Computed values

When Sc2CuGa2 (space group P4/mbm) is calculated with DFT-r2SCAN, the imaginary part of the interband dielectric function at 0.5 eV is 45, the imaginary part of the interband dielectric function at 0.75 eV is 36, the imaginary part of the interband dielectric function at 1 eV is 27, the imaginary part of the interband dielectric function at 1.25 eV is 28, the imaginary part of the interband dielectric function at 1.5 eV is 21 and the imaginary part of the interband dielectric function at 2 eV is 18.

We ran DFT-r2SCAN on NiIrSb (space group P4/nmm) and found that its imaginary part of the interband dielectric function at 3 eV is 14 and its imaginary part of the interband dielectric function at 5 eV is 8.6.

We ran DFT-r2SCAN on CaLa3Mg4 (space group Pmmm) and found that its imaginary part of the interband dielectric function at 0.5 eV is 66, its imaginary part of the interband dielectric function at 0.75 eV is 44, its imaginary part of the interband dielectric function at 1 eV is 36, its imaginary part of the interband dielectric function at 1.25 eV is 30, its imaginary part of the interband dielectric function at 1.5 eV is 23 and its imaginary part of the interband dielectric function at 2 eV is 16.

We ran DFT-r2SCAN on Ca5MgAg4 (space group P4/mmm) and found that its imaginary part of the interband dielectric function at 0.5 eV is 30, its imaginary part of the interband dielectric function at 0.75 eV is 8.2, its imaginary part of the interband dielectric function at 1 eV is 4.6, its imaginary part of the interband dielectric function at 1.25 eV is 4.4, its imaginary part of the interband dielectric function at 1.5 eV is 5.7 and its imaginary part of the interband dielectric function at 2 eV is 6.4.

When Ca2MgAu6 (space group P-3m1) is calculated with DFT-r2SCAN, the imaginary part of the interband dielectric function at 3 eV is 4.5 and the imaginary part of the interband dielectric function at 5 eV is 5.8.

We ran DFT-r2SCAN on HoNiSn (space group Pnma) and found that its imaginary part of the interband dielectric function at 0.5 eV is 33, its imaginary part of the interband dielectric function at 0.75 eV is 18, its imaginary part of the interband dielectric function at 1 eV is 19, its imaginary part of the interband dielectric function at 1.25 eV is 19, its imaginary part of the interband dielectric function at 1.5 eV is 19 and its imaginary part of the interband dielectric function at 2 eV is 15.

When Zr2TaC3 (space group I4/mmm) is calculated with DFT-r2SCAN, the imaginary part of the interband dielectric function at 3 eV is 12 and the imaginary part of the interband dielectric function at 5 eV is 11.

We ran DFT-r2SCAN on Ag4Zn5Al2 (space group P2/m) and found that its imaginary part of the interband dielectric function at 3 eV is 11 and its imaginary part of the interband dielectric function at 5 eV is 2.5.

We ran DFT-r2SCAN on MgCuIn4 (space group I4/mcm) and found that its imaginary part of the interband dielectric function at 0.5 eV is 109, its imaginary part of the interband dielectric function at 0.75 eV is 67, its imaginary part of the interband dielectric function at 1 eV is 83, its imaginary part of the interband dielectric function at 1.25 eV is 69, its imaginary part of the interband dielectric function at 1.5 eV is 59 and its imaginary part of the interband dielectric function at 2 eV is 28.

We ran DFT-r2SCAN on MoIr3 (space group Pmmn) and found that its imaginary part of the interband dielectric function at 0.5 eV is 66, its imaginary part of the interband dielectric function at 0.75 eV is 49, its imaginary part of the interband dielectric function at 1 eV is 42, its imaginary part of the interband dielectric function at 1.25 eV is 56, its imaginary part of the interband dielectric function at 1.5 eV is 50 and its imaginary part of the interband dielectric function at 2 eV is 42.

We ran r2SCAN+rVV10 on KHgAs (space group P6_3/mmc) and found that its imaginary part of the interband dielectric function at 0.5 eV is 12, its imaginary part of the interband dielectric function at 0.75 eV is 8.4, its imaginary part of the interband dielectric function at 1 eV is 8.1, its imaginary part of the interband dielectric function at 1.25 eV is 7.2, its imaginary part of the interband dielectric function at 1.5 eV is 5.8 and its imaginary part of the interband dielectric function at 2 eV is 4.9.

When CaAg4Zn2Al (space group R-3m) is calculated with DFT-r2SCAN, the imaginary part of the interband dielectric function at 3 eV is 9.6 and the imaginary part of the interband dielectric function at 5 eV is 3.3.